{"compound": "PdN2O2", "space_group": "R-3m", "method": "r2SCAN+rVV10", "energy above hull [meV/atom]": 71, "cohesive energy [eV/atom]": 4.21, "density [g/cm³]": 4.19}
{"compound": "UCa2Li3Se6", "space_group": "C2/m", "method": "r²SCAN", "energy above hull [meV/atom]": 0.0, "cohesive energy [eV/atom]": 4.19, "density [g/cm³]": 4.76, "formation energy with spin-orbit coupling [eV/atom]": -1.741}
{"compound": "YCu2ScO4", "space_group": "P-3m1", "method": "r²SCAN", "energy above hull [meV/atom]": 59, "cohesive energy [eV/atom]": 5.96, "density [g/cm³]": 4.80}
{"compound": "Tl2SnAs2Se6", "space_group": "P-3", "method": "r2SCAN+rVV10", "energy above hull [meV/atom]": 0.0, "cohesive energy [eV/atom]": 3.11, "density [g/cm³]": 6.15, "formation energy with spin-orbit coupling [eV/atom]": -0.309}
{"compound": "Tl2Sr3Br8", "space_group": "C2/m", "method": "r2SCAN+rVV10", "energy above hull [meV/atom]": 83, "cohesive energy [eV/atom]": 3.63, "density [g/cm³]": 4.20, "formation energy with spin-orbit coupling [eV/atom]": -1.874}
{"compound": "Pt2Sr13", "space_group": "P-1", "method": "r²SCAN", "energy above hull [meV/atom]": 2, "cohesive energy [eV/atom]": 2.64, "density [g/cm³]": 3.41, "formation energy with spin-orbit coupling [eV/atom]": -0.306}
{"compound": "NpTlK2Br6", "space_group": "P2_1/c", "method": "r2SCAN+U", "energy above hull [meV/atom]": 27, "density [g/cm³]": 4.41}
{"compound": "Al2BiLaO6", "space_group": "Imm2", "method": "r²SCAN", "energy above hull [meV/atom]": 34, "cohesive energy [eV/atom]": 5.98, "density [g/cm³]": 7.52, "formation energy with spin-orbit coupling [eV/atom]": -2.886}
{"compound": "Sr4GeSe5", "space_group": "I4", "method": "r2SCAN+rVV10", "energy above hull [meV/atom]": 57, "cohesive energy [eV/atom]": 4.44, "density [g/cm³]": 4.64}
{"compound": "TlCdTeBr", "space_group": "P3m1", "method": "r2SCAN+rVV10", "energy above hull [meV/atom]": 70, "cohesive energy [eV/atom]": 2.58, "density [g/cm³]": 6.12, "formation energy with spin-orbit coupling [eV/atom]": -0.623}
{"compound": "Cu3BrF4", "space_group": "P-1", "method": "r2SCAN+U", "energy above hull [meV/atom]": 87, "density [g/cm³]": 5.00}
{"compound": "DyTmO2CN2", "space_group": "P3m1", "method": "r²SCAN", "remark": "4f levels left out", "energy above hull [meV/atom]": 2, "density [g/cm³]": 7.08}
{"compound": "Na2InGa3I6", "space_group": "C2/m", "method": "r2SCAN+rVV10", "energy above hull [meV/atom]": 95, "cohesive energy [eV/atom]": 2.58, "density [g/cm³]": 4.44, "formation energy with spin-orbit coupling [eV/atom]": -0.676}
{"compound": "Cs5PtO2Se", "space_group": "P4/mmm", "method": "r2SCAN+rVV10", "energy above hull [meV/atom]": 3, "cohesive energy [eV/atom]": 3.23, "density [g/cm³]": 4.96, "formation energy with spin-orbit coupling [eV/atom]": -1.182}
{"compound": "PuCa2O4", "space_group": "Pbam", "method": "r²SCAN", "energy above hull [meV/atom]": 36, "cohesive energy [eV/atom]": 6.02, "density [g/cm³]": 6.44, "formation energy with spin-orbit coupling [eV/atom]": -3.362}
{"compound": "La3CmO7", "space_group": "Cmcm", "method": "r²SCAN", "energy above hull [meV/atom]": 1, "cohesive energy [eV/atom]": 6.58, "density [g/cm³]": 7.26, "net moment [μB per formula unit]": 5, "formation energy with spin-orbit coupling [eV/atom]": -3.401}
{"compound": "KCl5", "space_group": "Cm", "method": "r2SCAN+rVV10", "energy above hull [meV/atom]": 36, "cohesive energy [eV/atom]": 2.13, "density [g/cm³]": 2.05}
{"compound": "Al2Ca3Sb4", "space_group": "C2/c", "method": "r2SCAN+rVV10", "energy above hull [meV/atom]": 18, "cohesive energy [eV/atom]": 3.64, "density [g/cm³]": 4.16, "formation energy with spin-orbit coupling [eV/atom]": -0.827}
{"compound": "BeCdS2", "space_group": "Pna2_1", "method": "r²SCAN", "energy above hull [meV/atom]": 31, "cohesive energy [eV/atom]": 3.68, "density [g/cm³]": 4.03}
{"compound": "C8H14N4OS", "space_group": "P-1", "method": "r2SCAN+rVV10", "energy above hull [meV/atom]": 236, "cohesive energy [eV/atom]": 4.37, "density [g/cm³]": 1.42}
{"compound": "C6H18N8O6S2", "space_group": "P-1", "method": "r2SCAN+rVV10", "energy above hull [meV/atom]": 60, "cohesive energy [eV/atom]": 4.29, "density [g/cm³]": 1.70}
{"compound": "AlBeNa3Si2O8", "space_group": "P2_12_12", "method": "r²SCAN", "energy above hull [meV/atom]": 0.0, "cohesive energy [eV/atom]": 5.67, "density [g/cm³]": 2.69, "experimental value": "density 2.4 g/cm³ (orthorhombic, single crystal, measured density)"}
{"compound": "HgSr2Sb2", "space_group": "Cmc2_1", "method": "r2SCAN+rVV10", "energy above hull [meV/atom]": 7, "cohesive energy [eV/atom]": 3.01, "density [g/cm³]": 6.22, "formation energy with spin-orbit coupling [eV/atom]": -0.979}
{"compound": "LiSb3O4I2", "space_group": "Amm2", "method": "r²SCAN", "energy above hull [meV/atom]": 62, "cohesive energy [eV/atom]": 3.55, "density [g/cm³]": 5.87, "formation energy with spin-orbit coupling [eV/atom]": -1.228}